Within GGA-PBEsol, Au3 Cd1 Pb1 (No. 156) is found to have a unit cell volume of 107.5 Å³ and a number of atoms in the cell of 5. Within r²SCAN, B1 N3 O1 Si2 (No. 167) is found to have a unit cell volume (hexagonal axes) of 502.7 Å³ and a number of atoms in the cell of 42. Within r2SCAN+D3(BJ), Nb3SnS8 (P-3m1) is found to have a unit cell volume of 251.0 Å³ and a number of atoms in the cell of 12. Within r²SCAN, Cs1 Cu1 S3 Th1 (No. 63) is found to have a unit cell volume of 673.2 Å³ and a number of atoms in the cell of 24.